* SrRh₂Sn₂(100) slab (P4/nmm, #129), 6.8 Å film: PET-OMAD-S (machine-learned potential) specific surface energy 1.0 J/m²
* Ga₂GeS(110) slab (I-42d, #122): r2SCAN+rVV10 specific surface energy 0.8 J/m²
* NaMnCl3 (R-3), (10-11) surface, 16.2 Å film: PET-OMat-S (machine-learned potential) specific surface energy 0.2 J/m²
* CaSn₂O₄(110) slab (Imma, #74), terminated by a half-occupied layer of Sn over O: r2SCAN specific surface energy 0.8 J/m²
* CuTe2 (P-3m1), (0001) surface: r2SCAN+rVV10 specific surface energy 0.4 J/m²
* Ti₃Ir₂Pd(110) slab (P4/mmm, #123), 8.1 Å film: r2SCAN+SOC (remark: doubtful: it includes the strain energy of another functional's geometry) specific surface energy 2.0 J/m²
* NaAl₁₂(001) slab (I4/mmm, #139): r2SCAN specific surface energy 0.8 J/m²
* CaNbO₃(010) slab (Pnma, #62): r2SCAN specific surface energy 1.3 J/m²
* rubidium hydrosulfide(100) slab (I4/m, #87): r2SCAN+rVV10 specific surface energy 0.4 J/m²
* Hf₂CuAl₃(11-20) slab (R-3m, #166): r2SCAN+rVV10 specific surface energy 2.2 J/m²
* Mn₃N(11-22) slab (P6₃22, #182): r2SCAN specific surface energy 1.6 J/m²
* ZnBe₃Se₄(201) slab (P-4m2, #115): r2SCAN+rVV10 specific surface energy 0.8 J/m²
* Mn₂O(PO₄) (C2/c, #15), (10-1) facet: r2SCAN specific surface energy 0.9 J/m²
* Ti₂Pd₂In(100) slab (P4/mbm, #127), 3.7 Å film: r2SCAN specific surface energy 1.7 J/m²
* InGa3N4 (P-43m), (100) surface: r2SCAN (remark: may be polar) specific surface energy 2.4 J/m²
* SrPrVO₄(100) slab (I4mm, #107): r2SCAN specific surface energy 1.2 J/m²